Calculated properties

Formula & Space group & Functional & Result \\
\hline
Bi4 Mn1 Te7 & C2/m & r2SCAN+rVV10 & ΔEf -0.28 eV atom⁻¹ \\
C3 Ge3 Nb2 Sc4 & C2/c & DFT (r2SCAN) & Vzz(Nb) 3.13 ×10²¹ V/m²; EFG asymmetry parameter η at the Nb site 0.52; Nb NQCC (absolute value) 24.2 MHz; Nb NQR frequency ν_NQR (highest line) 3.94 MHz \\
As1 Pr1 S1 & Pnma & DFT (r2SCAN) & real permittivity ε′ at 633 nm 11; dielectric loss factor ε″ at 633 nm wavelength 11 \\
Pt4 Si3 Sr2 & I4̄m2 & OFR2 & computed VBM–CBM gap 0.00 eV \\
BaMg₂As₂(101̄1) (P3̄m1) on a GeTe(112̄0) (R3m) substrate & - & r2SCAN+rVV10 & W_sep 0.581 J/m2; d_min (film–substrate) 2.67 angstrom; interfacial dipole energy -1.28 eV \\
CsCl-type CsBr & Pm-3m & r2SCAN+rVV10 & Cs RMS displacement per axis at 298 K 0.156 angstrom; Br RMS displacement per axis at 298 K 0.150 angstrom \\
TiTaZn2 & P4/mmm & MACE-MPA-0 (machine-learned potential) & lowest zone-centre optic mode frequency (negative when imaginary) 107.8 cm-1 \\
Ga1 Ni2 Pd8 & C2/m & PBEsol+DMFT & highest long-lived on-site d-electron moment in the paramagnetic (PM) phase 0.785 μ_B; largest equal-time local magnetic moment of any d shell 1.053 μ_B \\